## intermetallic Zr2TaCu6 in P6/mmm, #191
r2SCAN meta-GGA results
modulus of rigidity: 65.0 GPa
elastic modulus: 171 GPa
ν: 0.31
crystal density: 9.55 g/cc
bulk modulus under hydrostatic loading: 152 GPa
universal elastic anisotropy (AU): 0.13

## intermetallic Y2CuGa in P4/mmm, #123
r2SCAN meta-GGA results
modulus of rigidity: 40.0 GPa
elastic modulus: 101 GPa
ν: 0.27
crystal density: 5.91 g/cc
bulk modulus under hydrostatic loading: 72.5 GPa
universal elastic anisotropy (AU): 0.08

## intermetallic Fe5CuAl6 in Cmmm, #65
r2SCAN meta-GGA results
modulus of rigidity: 79.3 GPa
elastic modulus: 199 GPa
ν: 0.26
crystal density: 5.48 g/cc
bulk modulus under hydrostatic loading: 136 GPa
universal elastic anisotropy (AU): 1.1

## AgSn2SbSe4 in P2/m
r2SCAN+rVV10 results
modulus of rigidity: 23.7 GPa
elastic modulus: 63.1 GPa
ν: 0.33
crystal density: 6.53 g/cc
bulk modulus under hydrostatic loading: 61.8 GPa
universal elastic anisotropy (AU): 1.8

## La4CBi2 in I4/mmm, #139
r2SCAN+rVV10 results
modulus of rigidity: 22.8 GPa
elastic modulus: 60.4 GPa
ν: 0.32
crystal density: 7.41 g/cc
bulk modulus under hydrostatic loading: 56.0 GPa
universal elastic anisotropy (AU): 2.6

## calcium rhodium germanide Ca2Rh3Ge in R-3m, #166
r2SCAN meta-GGA results
modulus of rigidity: 52.2 GPa
elastic modulus: 137 GPa
ν: 0.32
crystal density: 7.27 g/cc
bulk modulus under hydrostatic loading: 124 GPa
universal elastic anisotropy (AU): 0.47

## nickel tin antimonide Ni6SnSb in P4/mmm, #123
r2SCAN meta-GGA results
modulus of rigidity: 84.8 GPa
elastic modulus: 221 GPa
ν: 0.30
crystal density: 9.81 g/cc
bulk modulus under hydrostatic loading: 188 GPa
universal elastic anisotropy (AU): 0.12

## C3H19NNa2O12P2 in P-1, #2
r2SCAN+rVV10 results
modulus of rigidity: 16.4 GPa
elastic modulus: 42.7 GPa
ν: 0.30
crystal density: 1.92 g/cc
bulk modulus under hydrostatic loading: 36.2 GPa
universal elastic anisotropy (AU): 0.51

## intermetallic V6CoNi in Pm-3, #200
r2SCAN meta-GGA results
modulus of rigidity: 110 GPa
elastic modulus: 283 GPa
ν: 0.29
crystal density: 7.11 g/cc
bulk modulus under hydrostatic loading: 222 GPa
universal elastic anisotropy (AU): 0.27

## PbC12N4H10Br2 in P-1, #2
r2SCAN+rVV10 results
modulus of rigidity: 5.3 GPa
elastic modulus: 13.8 GPa
ν: 0.30
crystal density: 2.51 g/cc
bulk modulus under hydrostatic loading: 7.8 GPa
universal elastic anisotropy (AU): 19

## FeB-type hafnium monoboride in Pnma, #62
DFT (PBEsol) results
modulus of rigidity: 171 GPa
elastic modulus: 403 GPa

## intermetallic TmCoSn in Pnma, #62
r2SCAN meta-GGA results
modulus of rigidity: 51.8 GPa
elastic modulus: 128 GPa
ν: 0.24
crystal density: 9.51 g/cc
bulk modulus under hydrostatic loading: 79.7 GPa
universal elastic anisotropy (AU): 0.16

## intermetallic Zr2Cu4GaAl in P-3m1, #164
r2SCAN meta-GGA results
modulus of rigidity: 70.7 GPa
elastic modulus: 182 GPa
ν: 0.28
crystal density: 7.29 g/cc
bulk modulus under hydrostatic loading: 140 GPa
universal elastic anisotropy (AU): 0.04

## hafnium niobium silicide Hf2Nb3Si4 in P21/c, #14
r2SCAN meta-GGA results
modulus of rigidity: 117 GPa
elastic modulus: 290 GPa
ν: 0.24
crystal density: 8.41 g/cc
bulk modulus under hydrostatic loading: 184 GPa
universal elastic anisotropy (AU): 0.06

## Ag12Zn11AuIn12Se36 in Cm, #8
r2SCAN+rVV10 results
modulus of rigidity: 17 GPa
elastic modulus: 45 GPa

## Sr2Ir12Si7 in P-6
r2SCAN meta-GGA results
modulus of rigidity: 92.1 GPa
elastic modulus: 243 GPa
ν: 0.32
crystal density: 13.9 g/cc
bulk modulus under hydrostatic loading: 226 GPa

## Fe6Cu2Al in R-3
r2SCAN meta-GGA results
modulus of rigidity: 67 GPa
elastic modulus: 175 GPa

## intermetallic Rh2TiSn in I4/mmm, #139
r2SCAN meta-GGA results
modulus of rigidity: 77.5 GPa
elastic modulus: 206 GPa
ν: 0.33
crystal density: 9.96 g/cc
bulk modulus under hydrostatic loading: 203 GPa
universal elastic anisotropy (AU): 0.75

## sodium ytterbium selenide NaYbSe2 in R-3m, #166
r2SCAN meta-GGA results
modulus of rigidity: 23.9 GPa
elastic modulus: 59.7 GPa
ν: 0.25
crystal density: 5.86 g/cc
bulk modulus under hydrostatic loading: 39.5 GPa
universal elastic anisotropy (AU): 0.58

## RbBC7 in Ama2, #40
r2SCAN+rVV10 results
modulus of rigidity: 66 GPa
elastic modulus: 164 GPa

## intermetallic Hf2MnAl3 in R-3m, #166
r2SCAN meta-GGA results
modulus of rigidity: 98.9 GPa
elastic modulus: 233 GPa
ν: 0.18
crystal density: 8.06 g/cc
bulk modulus under hydrostatic loading: 121 GPa
universal elastic anisotropy (AU): 0.00

## intermetallic Sc2CoZn in P4/mmm, #123
r2SCAN meta-GGA results
modulus of rigidity: 53.0 GPa
elastic modulus: 132 GPa
ν: 0.25
crystal density: 5.19 g/cc
bulk modulus under hydrostatic loading: 87.9 GPa
universal elastic anisotropy (AU): 0.37

## Zr4RhPd in P4/mmm
r2SCAN meta-GGA results
modulus of rigidity: 48.5 GPa
elastic modulus: 130 GPa
ν: 0.34
crystal density: 8.08 g/cc
bulk modulus under hydrostatic loading: 134 GPa
universal elastic anisotropy (AU): 0.27

## K2LiAlH6 in R-3m
r2SCAN meta-GGA results
modulus of rigidity: 24.4 GPa
elastic modulus: 56.9 GPa
ν: 0.17
crystal density: 1.62 g/cc
bulk modulus under hydrostatic loading: 28.5 GPa
universal elastic anisotropy (AU): 0.16
experiment: density = 1.571 g/cm³